Computed values

## MgSnAsP (Cc), 119Sn Mössbauer spectrum
r2SCAN+rVV10 results
Sn isomer shift relative to CaSnO3 or SnO2: 1.65 mm/s
Sn quadrupole splitting: -0.04 mm/s
Vzz at the Sn nucleus: 0.46 ×10²¹ V/m²
electric field gradient asymmetry η at the tin nucleus: 0.34

## CaPt2AlSn (P4/nmm), 119Sn Mössbauer spectrum
DFT (r2SCAN) results
Sn isomer shift relative to CaSnO3 or SnO2: 1.67 mm/s
Sn quadrupole splitting: 0.60 mm/s
Vzz at the Sn nucleus: -7.22 ×10²¹ V/m²
electric field gradient asymmetry η at the tin nucleus: 0.00

## K2SnHBr5 (Cmc21), 119Sn Mössbauer spectrum
r2SCAN+rVV10 results
Sn isomer shift relative to CaSnO3 or SnO2: 4.23 mm/s
Sn quadrupole splitting: 0.60 mm/s
Vzz at the Sn nucleus: -7.17 ×10²¹ V/m²
electric field gradient asymmetry η at the tin nucleus: 0.28

## Tl2CrSnF6 (Pmmn, #59), 119Sn Mössbauer effect
DFT (r2SCAN) results
Sn isomer shift relative to CaSnO3 or SnO2: 3.35 mm/s
Sn quadrupole splitting: 1.43 mm/s
Vzz at the Sn nucleus: -15.3 ×10²¹ V/m²
electric field gradient asymmetry η at the tin nucleus: 0.91